Computed values

According to r2SCAN, ordered W0.25Mo0.75 (space group R-3m) has a plasma energy of 8.2 eV, a root mean square Fermi speed of 0.90 ×10⁶ m/s, a states of both spins at Fermi level of 0.50 per eV per atom, an electron phonon coupling lambda of 0.37, a transport electron phonon coupling of 0.35 and a phonon energy below which half of the transport coupling lies of 23 meV.

At the r2SCAN level, Heusler LiNi2Sn shows a plasma energy of 6.5 eV, a root mean square Fermi speed of 0.61 ×10⁶ m/s, a coupling weighted logarithmic mean phonon energy of 8.0 meV, a coupling weighted root mean square phonon energy of 16 meV, a lambda times mean square phonon energy of 90 meV² and a phonon energy below which half of lambda lies of 9.6 meV.

At the r2SCAN level, MoRu7 (space group P-6m2) shows a plasma energy of 6.2 eV, a root mean square Fermi speed of 0.49 ×10⁶ m/s, a coupling weighted logarithmic mean phonon energy of 23 meV, a coupling weighted root mean square phonon energy of 24 meV, a lambda times mean square phonon energy of 310 meV² and a phonon energy below which half of lambda lies of 23 meV.

At the r2SCAN level, TiAl2 (space group I41/amd) shows a plasma energy of 3.4 eV, a root mean square Fermi speed of 0.47 ×10⁶ m/s, a coupling weighted logarithmic mean phonon energy of 29 meV, a coupling weighted root mean square phonon energy of 32 meV, a lambda times mean square phonon energy of 170 meV² and a phonon energy below which half of lambda lies of 29 meV.

At the PBEsol with spin–orbit coupling level, Ca2IrSi (space group R3m) shows a plasma energy of 3.9 eV, a root mean square Fermi speed of 0.44 ×10⁶ m/s, a states of both spins at Fermi level of 0.82 per eV per atom, an electron phonon coupling lambda of 0.60, a transport electron phonon coupling of 0.66 and a phonon energy below which half of the transport coupling lies of 7.6 meV.

At the r2SCAN level, TaGe2 (space group P6222) shows a plasma energy (a) of 3.9 eV and a plasma energy (c) of 3.9 eV.

At the r2SCAN level, Ba3GaGe3 (space group Imm2) shows a plasma energy (a) of 3.8 eV, a plasma energy (b) of 2.0 eV and a plasma energy (c) of 0.82 eV.

At the PBEsol with spin–orbit coupling level, sudburyite (palladium antimonide) shows a plasma energy (a) of 6.6 eV and a plasma energy (c) of 6.4 eV.

At the r2SCAN level, Sc3Ni2Ga (space group P4/mmm) shows a plasma energy of 5.0 eV, a root mean square Fermi speed of 0.51 ×10⁶ m/s, a states of both spins at Fermi level of 0.60 per eV per atom, an electron phonon coupling lambda of 0.42, a transport electron phonon coupling of 0.49 and a phonon energy below which half of the transport coupling lies of 10 meV.

At the r2SCAN level, NdPdAs (space group P63/mmc) shows a plasma energy of 2.0 eV, a root mean square Fermi speed of 0.33 ×10⁶ m/s, a states of both spins at Fermi level of 0.30 per eV per atom, an electron phonon coupling lambda of 0.30, a transport electron phonon coupling of 0.34 and a phonon energy below which half of the transport coupling lies of 11 meV.

According to r2SCAN, Ca2Pd2Ag (space group Immm) has a plasma energy of 4.8 eV, a root mean square Fermi speed of 0.80 ×10⁶ m/s, a coupling weighted logarithmic mean phonon energy of 10 meV, a coupling weighted root mean square phonon energy of 14 meV, a lambda times mean square phonon energy of 27 meV² and a phonon energy below which half of lambda lies of 9.7 meV.

According to r2SCAN, HfZr2N (space group Cmc21) has a plasma energy (a) of 3.2 eV, a plasma energy (b) of 1.6 eV and a plasma energy (c) of 2.5 eV.

At the PBEsol level, Ni3Pt4Zn (space group I4/mmm) shows a plasma energy (carriers by spin, majority) of 3.3 eV, an electron phonon coupling lambda (carriers by spin, majority) of 0.16, a transport electron phonon coupling (carriers by spin, majority) of 0.16, a plasma energy (carriers by spin, minority) of 2.8 eV, a states at Fermi level (carriers by spin, minority) of 0.92 per eV per atom and an electron phonon coupling lambda (carriers by spin, minority) of 0.41.

According to r2SCAN, Ca2IrAl3 (space group P63/mmc) has a plasma energy of 3.3 eV, a root mean square Fermi speed of 0.42 ×10⁶ m/s, a states of both spins at Fermi level of 0.48 per eV per atom, an electron phonon coupling lambda of 0.41, a transport electron phonon coupling of 0.43 and a phonon energy below which half of the transport coupling lies of 22 meV.